| Crystal | Symmetry | Functional | Result |
|---|---|---|---|
| PdSi4Ti2Zr | No. 6 | PET-OMat-S (machine-learned potential) | unit cell volume 126.9 Å³; number of formula units Z 1 |
| AlLa3P | No. 221 | PBEsol | unit cell volume 167.0 Å³; number of atoms in the cell 5; volume per atom 33.40 Å³ |
| Fe2Co7Al2B8 | Imm2 | r2SCAN | unit cell volume 321.5 Å³; number of formula units Z 2; volume per atom 8.460 Å³ |
| AgBrF5 | No. 2 | r2SCAN+D4 | cell volume (Z = 2) 221.8 Å³ |
| Ca3PSb | No. 25 | PET-OMAD-S (machine-learned potential) | volume of the unit cell (Z = 1) 167.8 Å³ |
| ZnAu2PbSn2 | R3m | r2SCAN | conventional cell volume (hexagonal axes, 18 atoms) 436.9 Å³ |
| As2NbZr | No. 187 | PET-OMat-S (machine-learned potential) | conventional cell volume 156.2 Å³; number of formula units Z 2 |
| CuGaTe2 | P-4m2 | PET-OMAD-S+D3(BJ) (machine-learned potential) | cell volume 103.8 Å³; number of formula units Z 1 |
| Cu16Gd6Ge7 | No. 225 | PBE+U | volume of the unit cell 1900 Å³; number of formula units Z 4; volume per atom 16.38 Å³ |
| AlNi2Zn | No. 225 | r2SCAN | unit cell volume (Z = 4) 186.4 Å³ |
| GeHgSb2 | No. 160 | MACE-MPA-0 (machine-learned potential) | unit cell volume (hexagonal axes) 400.4 Å³; number of atoms in the cell 12; volume per atom 33.37 Å³ |
| F16Zr5 | No. 126 | HSE06 | volume of the unit cell 492.2 Å³; number of atoms in the cell 42 |